PbZnTi$_4$C$_2$ (P$\bar{6}$m2) by MACE-MPA-0 (machine-learned potential) -> cell volume 118.3 Å³, number of atoms in the cell 8
NiPtSi$_2$ (Pmn2$_1$) by WC -> volume of the unit cell (Z = 2) 108.8 Å³, volume per atom 13.61 Å³
CdCuAgSc (F$\bar{4}$3m) by r2SCAN+rVV10 -> unit cell volume (Z = 4) 275.9 Å³, volume per atom 17.24 Å³
IrKO$_3$ (Cmcm) by r²SCAN -> volume of the unit cell 258.6 Å³, number of atoms in the cell 20